Simulation summary

According to r²SCAN+U, LiCrTe2O6 [P21, no. 4] has a density of 5.03 g/cm³ and an energy above competing phases of 16 meV/atom.

According to r2SCAN meta-GGA, Ca2Ag3F8 [C2/m] has a density of 5.14 g/cm³.

At the r2SCAN meta-GGA level, Al3FeSc4 [P4/mmm, no. 123] shows a density of 3.53 g/cm³, an energy above competing phases of 33 meV/atom and a states at Fermi level of 0.46 per eV per atom.

According to r²SCAN+rVV10, glassy Sn16.1In9.4Zr9.4O65.1 (remark: a learned potential made the glass) has a density of 6.30 g/cm³.

According to r2SCAN meta-GGA, alpha-Ga4GeO8 [C2/m] has a density of 5.65 g/cm³, an energy above competing phases of 1 meV/atom and a cohesive energy of 4.94 eV/atom.

At the r2SCAN meta-GGA level, Al5AuSi4 [Cmcm, no. 63] shows a density of 3.89 g/cm³, an energy above competing phases of 73 meV/atom, a cohesive energy of 4.08 eV/atom and a states at Fermi level of 0.20 per eV per atom.

At the r2SCAN meta-GGA level, InRh2Si [Pmmn, no. 59] shows a density of 8.80 g/cm³, an energy above competing phases of 16 meV/atom, a cohesive energy of 5.16 eV/atom and a states at Fermi level of 0.30 per eV per atom.

According to r²SCAN+rVV10, melt-quenched amorphous Ta0.61La0.25Si0.14O2.18 (remark: a learned potential made the glass) has a density of 6.842 g/cm³, a Young's modulus of 84.681 GPa, a mean coordination of the cations of 5.868, a mean bond length of 2.107 Å and a formation energy of -3.222 eV/atom.

At the r2SCAN meta-GGA level, Sn4GaAg3Ba2 [P-4m2, no. 115] shows a density of 7.10 g/cm³.

At the r²SCAN+rVV10 level, amorphous Sn50In18Si18Ga14 oxide (remark: a learned potential made the glass) shows a density of 5.760 g/cm³, a Young's modulus of 115.514 GPa, a mean coordination of the cations of 5.406, a mean bond length of 2.009 Å and a formation energy of -2.001 eV/atom.

At the r2SCAN meta-GGA level, NiHoSrH5 [P21/m, no. 11] shows a density of 5.99 g/cm³ and an energy above competing phases of 29 meV/atom.

At the r2SCAN meta-GGA level, Zn4CaLi8 [I4/mmm, no. 139] shows a density of 2.55 g/cm³, an energy above competing phases of 6 meV/atom, a cohesive energy of 1.72 eV/atom and a states at Fermi level of 0.39 per eV per atom.

At the r2SCAN meta-GGA level, AlNaSeS [I212121, no. 24] shows a density of 2.77 g/cm³ and a cohesive energy of 3.86 eV/atom.

At the r²SCAN+rVV10 level, AlZrMoS5 [R3m] shows a density of 3.97 g/cm³, an energy above competing phases of 26 meV/atom, a cohesive energy of 5.22 eV/atom and a states at Fermi level of 0.26 per eV per atom.

At the r²SCAN+rVV10 level, NbNOF6 [R3, no. 146] shows a density of 3.30 g/cm³, an energy above competing phases of -46 meV/atom and a cohesive energy of 4.65 eV/atom.

According to r²SCAN+rVV10, Ga2InP3 [Imm2, no. 44] has a density of 4.42 g/cm³, an energy above competing phases of 15 meV/atom and a cohesive energy of 3.67 eV/atom.

According to r2SCAN meta-GGA, CrSi2 [Fddd, no. 70] has a density of 5.18 g/cm³, an energy above competing phases of 63 meV/atom and a cohesive energy of 4.48 eV/atom. Experiment gives CrSi2 (C40, P6222) a density of 4.988 g/cm³ (X-ray).

According to r2SCAN meta-GGA, Sc2Y9La [P4/mmm, no. 123] has a density of 4.39 g/cm³.

At the r2SCAN meta-GGA level, PdK2Se2 [Cmc21, no. 36] shows a density of 4.072 g/cm³, a mean distance to the nearest neighbour of 2.818 Å, a lattice constant a of 3.782 Å, a lattice constant b of 11.98 Å, a lattice constant c of 12.33 Å and a mean distance from the Se site to its 2 nearest neighbours of 2.499 Å.

At the r2SCAN meta-GGA level, Cu6Ir [R-3m, no. 166] shows a density of 11.32 g/cm³, a mean distance to the nearest neighbour of 2.433 Å, a lattice constant a of 4.080 Å, a lattice constant c of 17.51 Å and a mean distance from the Ir site to its 8 nearest neighbours of 2.526 Å.

At the r2SCAN meta-GGA level, wurtzite-derived Mg2PN3 shows a density of 3.12 g/cm³, an energy above competing phases of -244 meV/atom and a cohesive energy of 4.65 eV/atom.

According to r2SCAN meta-GGA, Zn44Ni35Ca [P-1, no. 2] has a density of 8.60 g/cm³, an energy above competing phases of 55 meV/atom, a cohesive energy of 3.07 eV/atom and a states at Fermi level of 0.35 per eV per atom.

At the revTPSS level, Rh4Si5 [P21/m, no. 11] shows a density of 7.30 g/cm³ and a states at Fermi level of 0.14 per eV per atom. When it is measured, the density is 7.32 g/cm³ (Rh4Si5 type).

According to r2SCAN meta-GGA, BiY2N [P4/nmm, no. 129] has a density of 7.11 g/cm³, an energy above competing phases of 38 meV/atom, a cohesive energy of 5.33 eV/atom and a states at Fermi level of 0.06 per eV per atom.

At the r2SCAN meta-GGA level, Sn3MnSr [Pm-3m, no. 221] (remark: not the ground state) shows a density of 5.956 g/cm³, a mean distance to the nearest neighbour of 2.805 Å, a lattice constant a of 5.180 Å and a mean distance from the Sn site to its 2 nearest neighbours of 2.590 Å.

According to r²SCAN+U+rVV10, Ti5Pb9O28 [Cmmm, no. 65] has a density of 8.02 g/cm³, an energy above competing phases of 36 meV/atom and a states at Fermi level of 0.03 per eV per atom.

According to r2SCAN meta-GGA, amorphous Co72B18Si10 (remark: a learned potential made the glass) has a density of 7.912 g/cm³, a mean coordination of 11.99, a mean bond length of 2.405 Å and a formation energy of -0.037 eV/atom.

According to r²SCAN+U, BaCo2GeO6 [P-31m] (no spin) has a density of 5.33 g/cm³.

According to r2SCAN meta-GGA, TiSO6H2 [Pnma, no. 62] has a density of 2.69 g/cm³ and a cohesive energy of 4.78 eV/atom. Experiment gives TiSO6H2 (orthorhombic) a density of 2.71 g/cm³ (298 K).

At the r2SCAN meta-GGA level, Fe2P-type Pt2Ge [P-62m] shows a density of 16.55 g/cm³, an energy above competing phases of 68 meV/atom, a cohesive energy of 5.44 eV/atom and a states at Fermi level of 0.19 per eV per atom.

According to r2SCAN meta-GGA, Ti3HgN2 [P63/mmc, no. 194] has a density of 8.17 g/cm³, an energy above competing phases of 17 meV/atom, a cohesive energy of 5.42 eV/atom and a states at Fermi level of 0.26 per eV per atom.

According to r2SCAN meta-GGA, Al2Ag2Te3S [C2, no. 5] has a density of 5.07 g/cm³, an energy above competing phases of 31 meV/atom and a cohesive energy of 3.37 eV/atom.